Calculated properties

With DD-r2SCANH, we obtain for C20H14F4O4 (P-1) (at 1 GPa) a calculated lowest direct band-gap energy E_dir of 4.843 eV. With DFT-r2SCAN, we obtain for the Sc-Fe-Rh-Ga compound ScFeRh4Ga2 (P4/mmm) a shear elastic modulus of 90.5 GPa, an elastic modulus of 236 GPa, a Poisson ratio (ν) of 0.30, a mass per unit volume of 9.62 g cm⁻³, a bulk modulus under hydrostatic loading of 198 GPa and an elastic anisotropy index Aᵁ of 0.11. With HSE06 + SOC, we obtain for electrons in Ag3BiCd2O6 (silver bismuth cadmium oxide) (C2/m) a Seebeck coefficient at 900 K and a carrier concentration of 1e+18 cm⁻³ of -299 μV K⁻¹, a Seebeck coefficient at 900 K and a carrier concentration of 1e+19 cm⁻³ of -291 μV K⁻¹ and a Seebeck coefficient at 900 K and a carrier concentration of 1e+20 cm⁻³ of -127 μV K⁻¹. Calculations on a vacant C site in C11H16Cl3N5Pd (P-1) (2i site at (0.05, 0.22, 0.07), in equilibrium with the host's decomposition products) with r2SCAN+rVV10 with HSE06 band edges (remark: further charges may be stable) yield a ΔEf(q = -1) with the Fermi energy at the VBM of 3.62 eV and a ΔEf(q = -2) with the Fermi energy at the VBM of 7.15 eV. With r2SCAN+rVV10, we obtain for Bi4Fe2O9 (bismuth iron oxide) (P1) a shear elastic modulus of 28 GPa and an elastic modulus of 73 GPa. With DFT-r2SCAN, we obtain for Sr2Zn2O2TeSe (P3m1) a per-atom electron population of the occupied Te(5p) states of 5.2, a mean energy of the filled tellurium 5p states measured from the valence band edge of -2.38 eV, a per-atom electron population of the occupied Se(4p) states of 5.2 and a mean energy of the filled selenium 4p states measured from the valence band edge of -3.00 eV. With DFT-r2SCAN, we obtain for the complex formed by a Se-on-As substitution and a vacant Ga site in GaAs (gallium arsenide) a lowest obtained energy ΔE_min at 4.7 Å defect spacing and charge -2, measured from the closest-pair configuration of 0.63 eV. With r2SCAN+rVV10, we obtain for a random alloy of SnSe0.9S0.1 (Pnma) a volume of 27.0 Å³ per atom. With DFT-r2SCAN, we obtain for Ga in place of Si at the interface of NiSi(212) on Si(001) (0.56×10¹⁴ per cm²) (remark: the contact is strongly strained; an idealized interface; this method failed its lab check) an E_seg (from bulk Si) of -0.87 eV and an E(solute at interface) − E(solute in bulk NiSi) of -0.24 eV. Calculations on La2Rh4Bi3 (Cmce) with DFT-r2SCAN yield a calculated energy gap including spin-orbit interaction of 0.00 eV. Calculations on C26H28Cl2CuN4Se4 (P-1) with r2SCAN+rVV10 yield an enthalpy of formation of -0.03 eV/atom. With DFT-r2SCAN, we obtain for KNiIO6 (P312) (T/K = 600) a lattice thermal conductivity κL of an individual 100 nm crystallite along the a axis of 5.0 W/m-K, a lattice thermal conductivity κL of an individual 100 nm crystallite along the b axis of 5.0 W/m-K and a κL ∥ c (within one 100 nm grain) of 0.67 W/m-K. Calculations on Sc2B3C (Pmm2) with DFT-r2SCAN yield a bulk elastic modulus of 215 GPa. Calculations on Sr2CdI6 (strontium cadmium iodide) (P-31m) with r2SCAN + SOC yield a spin-orbit-induced spin splitting in the valence band of 0.00 meV, a valence-band spin-splitting strength αv of 0.00 eV Å, a conduction-electron spin splitting of 0.00 meV and a spin-splitting coefficient αCB of 0.00 eV Å. Calculations on Mg6ZrO8 (Fm-3m) with DFT-r2SCAN yield a Pugh's ratio B/G of 1.40, a compressional wave velocity of 8.33 km/s, a shear sound velocity of 5.04 km/s, a vm of 5.57 km/s, a ΘD of 757 K and a minimum lattice thermal conductivity κ_min of 2.1 W/m-K. With r2SCAN + SOC, we obtain for GaSeCl (Pmn21) a r²SCAN energy gap with spin-orbit interaction of 3.19 eV. Calculations on Rb2PaWO6 (rubidium protactinium tungsten oxide) (Fm-3m) with DFT-r2SCAN yield an ωp of 1.72 eV, an rms electron group velocity at EF of 1.83 ×10⁵ m/s, a ρλ of 32.9 ×10⁻¹⁶ Ω m² and a charge-current spin polarization Pj of 100 %. Calculations on Hf2GaC (hafnium gallium carbide) (P63/mmc) with MACE-MPA-0 (machine-learned potential) yield a lowest optical phonon frequency at Γ (imaginary shown as negative) of 50.59 cm-1. With r2SCAN+U, we obtain for Ca5Mn4O9 (calcium manganese oxide) (Cm) a max. phonon frequency of 573 cm-1, a highest longitudinal-optic mode frequency at the Brillouin zone centre of 562 cm-1, a mean vibrational frequency of 283 cm-1, a TD derived from the average phonon frequency of 543 K, a largest gap in the phonon spectrum of 0 cm-1 and a zero-point energy of 52.6 meV/atom. With OFR2, we obtain for Cu6ZnO8 (copper zinc oxide) (Fm-3m) ([111] axis strained by -1.5%, remaining dimensions unchanged) a near-Fermi-level density of states (DOS, window half-width ≈ 0.4 eV) of 0.459 states/eV per atom. Calculations on the interface between TiN(001) and Hf-terminated SrHfO3(101) with r2SCAN+rVV10 (remark: this method failed a lab check: a work of adhesion's change between two substrates) yield a work of separation of 2.52 J/m2 and a work of adhesion (capped at twice the metal surface energy) of 2.52 J/m2. With r2SCAN+rVV10, we obtain for the (100) surface of La2NiSb (Pnma) (ending in Sb over La and Ni) an out-of-plane displacement of outer antimony atoms (positive away from the slab centre) of -0.03 Å. Calculations on CaMg2FeH8 (calcium magnesium iron hydride) (P-3m1) with r2SCAN shifted to the HSE06 gap yield a static refractive index n(0) of 1.98, an optical dielectric constant of 3.92, a n at 589 nm of 2.03, an optical birefringence (λ → ∞) of 0.022, an optical birefringence at 589 nm of 0.022 and an Abbe value of 30. With DFT-HSE06, we obtain for Ba2CaCo2O6 (barium calcium cobalt oxide) (R-3m) an optical dielectric constant of 3.79, a refraction index of 1.95, a refractive index anisotropy (Δn) of 0.236, a reflectance in the transparent region below the gap of 0.103 and an αe of 21.1 Å³ per formula unit. With r2SCAN+U, we obtain for Rb2NaTi3F12 (rubidium sodium titanium fluoride) (P21/m) an average Bader volume of Rb of 27.3 Å^3, an average Bader volume of Na of 8.3 Å^3, an average Bader volume of Ti of 8.0 Å^3 and an average Bader volume of F of 15.8 Å^3. Calculations on Au2In2Sb (P-3m1) (-3% uniaxial strain along [11-20]) with DFT-r2SCAN yield a near-Fermi-level density of states (DOS, window half-width ≈ 0.2 eV) of 0.375 states/eV per atom. With r2SCAN+rVV10, we obtain for La16As2O16Te3Se2 (C2/m) a mass per unit volume of 6.17 g cm⁻³, an energy relative to the most stable decomposition products of 34 meV/atom and a cohesive energy of 6.67 eV/atom. Calculations on the La-Mg-Ag compound LaMg5Ag2 (Immm) with DFT-r2SCAN yield an imaginary part of the interband dielectric function at 3 eV of 8.3 and an imaginary part of the interband dielectric function at 5 eV of 2.1. Calculations on Mn4BC (I422) with DFT-r2SCAN yield a volume of 8.4 Å³ per atom. With DFT-r2SCAN, we obtain for the Gd-Ru-Ga compound Gd2RuGa6 (Fm-3m) a D(EF) of 0.53 per eV per atom. With r2SCAN+rVV10, we obtain for LaAlO3(110) (Pm-3m) covered by Fe3Si(110) (Fm-3m) (remark: this method failed a lab check: work of separation) a work of separation of 1.67 J/m2. Calculations on Zr2O3S (Pca21) with DFT-r2SCAN yield a magnetic moment per atom of 0.00 μB per atom.